Computed values

| Compound | Space group | System | Theory | Remark | Result |
|---|---|---|---|---|---|
| In4Sc2O9 | P-3c1 | nitrogen-for-oxygen substitution, 12g position, fractional coordinates 0.04, 0.36, 0.92, growth environment where the defect forms most readily | r2SCAN with HSE06 band edges | further charges may be stable | formation energy at the VBM for charge state +3 -0.58 eV; formation energy at the VBM for charge state +1 1.85 eV; formation energy at the VBM for charge state 0 3.05 eV; formation energy at the VBM for charge state -1 5.22 eV |
| clinopyroxene ZnCaGe2O6 | - | aluminum-for-zinc substitution, Δμ at the growth limit of lowest defect ΔHf | r2SCAN with HSE06 band edges | further charges may be stable | formation energy at the VBM for charge state +1 -2.80 eV |
| alpha-ZnP2 | P43212 | As on P's site, site 8b at 0.18 0.7 0.44, in the growth that favours it most | r2SCAN with HSE06 band edges | - | formation energy at the VBM for charge state 0 0.11 eV |
| ZnAl2O4 spinel | Fd-3m | F on O's site, in the growth that favours it most | r2SCAN with HSE06 band edges | further charges may be stable | formation energy at the VBM for charge state +1 -2.73 eV; formation energy at the VBM for charge state -1 9.98 eV |
| natrotantite (Ta4Na2O11) | - | sodium self-interstitial, Δμ at the growth limit of lowest defect ΔHf | r2SCAN with HSE06 band edges | further charges may be stable | formation energy at the VBM for charge state +1 -2.15 eV |
| ZnLaPO | P4/nmm | samarium-for-lanthanum substitution, Δμ at the growth limit of lowest defect ΔHf | r2SCAN with HSE06 band edges | - | formation energy at the VBM for charge state 0 0.21 eV |
| inverse spinel magnesium gallate | P4122 | zinc-for-gallium substitution, 4c site (0.25, 0.25, 0.38), most favorable growth conditions for this defect | r2SCAN with HSE06 band edges | further charges may be stable | formation energy at the VBM for charge state 0 1.61 eV; formation energy at the VBM for charge state -1 3.08 eV |
| AlK3P2 | P-1 | oxygen-for-phosphorus substitution, 2i site at (0.28, 0.78, 0.86), under the growth conditions most favorable for the defect | r2SCAN+rVV10 with HSE06 band edges | further charges may be stable | formation energy at the VBM for charge state +1 -0.06 eV; formation energy at the VBM for charge state -1 2.76 eV |
| BiB2O4F | P32 | beryllium-for-boron substitution, at (0.02, 0.4, 0.45) on Wyckoff site 3a, growth optimized to form this defect | r2SCAN with HSE06 band edges | further charges may be stable | formation energy at the VBM for charge state 0 1.52 eV; formation energy at the VBM for charge state -1 2.77 eV |
| antifluorite potassium telluride | - | potassium monovacancy, Δμ at the growth limit of lowest defect ΔHf | r2SCAN+rVV10 with HSE06 band edges | further charges may be stable | formation energy at the VBM for charge state 0 1.19 eV; formation energy at the VBM for charge state -1 2.36 eV |
| ZrInCuSe3 | Cmcm | zirconium-on-copper antisite, Δμ at the growth limit of lowest defect ΔHf | r2SCAN with HSE06 band edges | further charges may be stable | formation energy at the VBM for charge state +3 0.13 eV; formation energy at the VBM for charge state +2 0.69 eV; formation energy at the VBM for charge state +1 1.36 eV; formation energy at the VBM for charge state 0 2.15 eV |
| HgIn4As4Se | R3m | As vacancy, site 3a at 0 0 0.05, in the growth that favours it most | r2SCAN+rVV10 with HSE06 band edges | further charges may be stable | formation energy at the VBM for charge state +3 1.74 eV; formation energy at the VBM for charge state +1 1.50 eV; formation energy at the VBM for charge state 0 1.80 eV |
| 2H-MoS2 | P63/mmc | interstitial As, in the growth that favours it most | r2SCAN+rVV10 with HSE06 band edges | - | formation energy at the VBM for charge state +1 3.74 eV; formation energy at the VBM for charge state 0 4.57 eV; formation energy at the VBM for charge state -1 5.18 eV; formation energy at the VBM for charge state -2 6.98 eV |
| InZnAgTe3 | Cm | magnesium-for-indium substitution, Δμ at the growth limit of lowest defect ΔHf | r2SCAN+rVV10 with HSE06 band edges | - | formation energy at the VBM for charge state 0 0.55 eV; formation energy at the VBM for charge state -1 0.58 eV |
| rock-salt barium sulfide | Fm-3m | barium monovacancy, Δμ at the growth limit of lowest defect ΔHf | r2SCAN+rVV10 with HSE06 band edges | further charges may be stable | formation energy at the VBM for charge state -2 4.91 eV |
| strontium selenite | P21/m | fluorine-for-oxygen substitution, Wyckoff site 2e at 0.83, 0.25, 0.89, growth conditions giving the lowest defect formation energy | r2SCAN with HSE06 band edges | - | formation energy at the VBM for charge state +1 -1.00 eV; formation energy at the VBM for charge state 0 1.70 eV; formation energy at the VBM for charge state -1 4.61 eV |
| TiCu2Se3 | C2/m | copper-on-titanium antisite, Δμ at the growth limit of lowest defect ΔHf | r2SCAN with HSE06 band edges | further charges may be stable | formation energy at the VBM for charge state -1 1.50 eV; formation energy at the VBM for charge state -2 2.19 eV |
| ZrCu2Na2S4 | C2/m | magnesium-for-sodium substitution, Δμ at the growth limit of lowest defect ΔHf | r2SCAN with HSE06 band edges | further charges may be stable | formation energy at the VBM for charge state +1 0.90 eV |
| Ba3Sr4O7 | Immm | F on O's site, site 4j at 0.5 0 0.07, in the growth that favours it most | r2SCAN with HSE06 band edges | further charges may be stable | formation energy at the VBM for charge state +1 -3.03 eV; formation energy at the VBM for charge state 0 0.82 eV |
| ordered MgSe0.8S0.2 | Immm | aluminum-for-magnesium substitution, at (0, 0, 0) on Wyckoff site 2a, growth optimized to form this defect | r2SCAN with HSE06 band edges | further charges may be stable | formation energy at the VBM for charge state +1 -1.21 eV; formation energy at the VBM for charge state -1 4.14 eV |
| CdCON2H4Cl2 | P-1 | nitrogen monovacancy, Wyckoff 2i, x = 0.23, y = 0.84, z = 0.42, at equilibrium with the decomposition phases | r2SCAN+rVV10 with HSE06 band edges | further charges may be stable | formation energy at the VBM for charge state +1 -0.97 eV; formation energy at the VBM for charge state 0 2.69 eV |
| lead uranate | Pbcm | lead monovacancy, Δμ at the growth limit of lowest defect ΔHf | r2SCAN with HSE06 band edges | further charges may be stable | formation energy at the VBM for charge state +2 2.81 eV; formation energy at the VBM for charge state +1 3.25 eV; formation energy at the VBM for charge state 0 3.19 eV; formation energy at the VBM for charge state -2 4.01 eV |
| pyrochlore Sc2Si2O7 | Fd-3m | Mg on Sc's site, in the growth that favours it most | r2SCAN with HSE06 band edges | further charges may be stable | formation energy at the VBM for charge state 0 1.39 eV; formation energy at the VBM for charge state -1 2.35 eV |
| SnSr6O8 | Fm-3m | tin monovacancy, Δμ at the growth limit of lowest defect ΔHf | r2SCAN with HSE06 band edges | - | formation energy at the VBM for charge state +4 3.24 eV; formation energy at the VBM for charge state +3 2.83 eV; formation energy at the VBM for charge state +2 3.82 eV; formation energy at the VBM for charge state +1 4.67 eV; formation energy at the VBM for charge state -1 7.38 eV; formation energy at the VBM for charge state -2 8.93 eV |
| Zn4CdSe4S | Imm2 | lithium-for-cadmium substitution, Δμ at the growth limit of lowest defect ΔHf | r2SCAN with HSE06 band edges | further charges may be stable | formation energy at the VBM for charge state +1 1.57 eV; formation energy at the VBM for charge state 0 0.85 eV; formation energy at the VBM for charge state -1 1.08 eV |
| ordered Sc0.25Al0.75N | Cm | silicon-for-aluminum substitution, at (0.49, 0, 0.49) on Wyckoff site 2a, growth optimized to form this defect | r2SCAN with HSE06 band edges | further charges may be stable | formation energy at the VBM for charge state +1 -3.16 eV; formation energy at the VBM for charge state -1 6.63 eV |
| ordered Hg0.5Cd0.5S | Pmn21 | iron-for-cadmium substitution, Δμ at the growth limit of lowest defect ΔHf | r2SCAN+rVV10 with HSE06 band edges | - | formation energy at the VBM for charge state +1 -0.54 eV; formation energy at the VBM for charge state 0 0.39 eV; formation energy at the VBM for charge state -1 2.61 eV |
| TiBa4Sb4 | P42/nmc | tantalum-for-titanium substitution, Δμ at the growth limit of lowest defect ΔHf | r2SCAN+rVV10 with HSE06 band edges | further charges may be stable | formation energy at the VBM for charge state +1 0.26 eV |
| SrWO4 | P4/nbm | interstitial Sr, in the growth that favours it most | r2SCAN with HSE06 band edges | further charges may be stable | formation energy at the VBM for charge state +2 -4.07 eV |
| ilmenite-type TiSnO3 | R-3 | Eu on Sn's site, in the growth that favours it most | r2SCAN+rVV10 with HSE06 band edges | - | formation energy at the VBM for charge state +1 1.15 eV; formation energy at the VBM for charge state 0 1.20 eV |
| Y6TeO12 | R-3 | oxygen monovacancy, at (0.03, 0.22, 0.4), Wyckoff 18f, defect E_form minimized over allowed chemical potentials | r2SCAN with HSE06 band edges | - | formation energy at the VBM for charge state +2 -3.02 eV |
| yttrium carbonate | I213 | yttrium self-interstitial, Δμ at the growth limit of lowest defect ΔHf | r2SCAN with HSE06 band edges | further charges may be stable | formation energy at the VBM for charge state -3 26.07 eV |